Computed values

With SevenNet-l3i5 (machine-learned potential), we obtain for LaNiRuGe2 (I-4m2) a unit cell volume of 184.4 Å³ and a number of formula units Z of 2.

With rVV10, we obtain for Al3B4N7 (Cm, #8) a unit-cell volume (28 atoms) of 313.3 Å³.

With DFT (PBEsol), we obtain for Br6CsW (R-3m, #166) a unit cell volume (hexagonal axes, Z = 3) of 793.8 Å³.

With vdW-DF2, we obtain for ordered Mg0.25Zn0.75Se (Cm, #8) a unit-cell volume (16 atoms) of 425.8 Å³ and a volume per atom of 26.61 Å³.

With r2SCAN+SOC, we obtain for Mo2Ru3Ti (P4/mmm, #123) a conventional cell volume of 87.33 Å³ and a number of formula units Z of 1.

Calculations on FeTe (Cmme) with rev-vdW-DF2 yield a unit cell volume (8 atoms) of 174.6 Å³.

With r2SCAN+U, we obtain for Zn3In2Te6 (R3) a unit-cell volume (hexagonal axes, Z = 3) of 1065 Å³ and a volume per atom of 32.26 Å³.

With r2SCAN meta-GGA, we obtain for HfMgMnSe4 (Imma, #74) a conventional cell volume (Z = 4) of 689.4 Å³.